Computed values

We ran r2SCAN+rVV10 on Hg5TeS4 [#156] and found that its n(S 3p) per atom summed over filled states is 5.0 and its centre of gravity of the occupied S 3p states with respect to the Fermi energy is -3.55 eV.
We ran r2SCAN meta-GGA on Sc2TaRh5B2 [#127] and found that its n(B 2p) per atom summed over filled states is 2.5 and its centre of gravity of the occupied B 2p states with respect to the Fermi energy is -4.63 eV.
We ran r2SCAN meta-GGA on Y3Pt2ZnIn3 [#189] and found that its n(Y 4d) per atom summed over filled states is 2.1, its centre of gravity of the occupied Y 4d states with respect to the Fermi energy is -2.53 eV, its n(Pt 5d) per atom summed over filled states is 9.0, its centre of gravity of the occupied Pt 5d states with respect to the Fermi energy is -3.32 eV, its n(Zn 3d) per atom summed over filled states is 9.9 and its centre of gravity of the occupied Zn 3d states with respect to the Fermi energy is -7.82 eV.
We ran r2SCAN meta-GGA on AgAsF6 [Fm-3m] and found that its n(Ag 4d) per atom summed over filled states is 9.9, its barycentre of the filled part of the Ag 4d band referenced to the valence band edge E_v is -0.50 eV, its n(As 4s) per atom summed over filled states is 0.6, its barycentre of the filled part of the As 4s band referenced to the valence band edge E_v is -11.01 eV, its n(As 4p) per atom summed over filled states is 0.9 and its barycentre of the filled part of the As 4p band referenced to the valence band edge E_v is -7.25 eV.
We ran r2SCAN meta-GGA on potassium iodate [#161] and found that its n(K 3p) per atom summed over filled states is 6.0, its barycentre of the filled part of the K 3p band referenced to the valence band edge E_v is -11.76 eV, its n(I 5p) per atom summed over filled states is 2.2, its barycentre of the filled part of the I 5p band referenced to the valence band edge E_v is -5.09 eV, its n(O 2p) per atom summed over filled states is 5.0 and its barycentre of the filled part of the O 2p band referenced to the valence band edge E_v is -2.29 eV.
We ran r2SCAN+rVV10 on C2H11N2O4P [#14] and found that its n(O 2p) per atom summed over filled states is 5.1, its barycentre of the filled part of the O 2p band referenced to the valence band edge E_v is -2.31 eV, its n(N 2p) per atom summed over filled states is 4.0 and its barycentre of the filled part of the N 2p band referenced to the valence band edge E_v is -6.52 eV.
When RhPTe [#14] is calculated with r2SCAN meta-GGA, the n(Rh 4d) per atom summed over filled states is 8.2, the barycentre of the filled part of the Rh 4d band referenced to the valence band edge E_v is -3.45 eV, the n(P 3p) per atom summed over filled states is 3.4, the barycentre of the filled part of the P 3p band referenced to the valence band edge E_v is -4.19 eV, the n(Te 5s) per atom summed over filled states is 1.8 and the barycentre of the filled part of the Te 5s band referenced to the valence band edge E_v is -12.26 eV.
We ran r2SCAN meta-GGA on perovskite barium tin oxide and found that its n(O 2p) per atom summed over filled states is 5.2 and its barycentre of the filled part of the O 2p band referenced to the valence band edge E_v is -1.69 eV.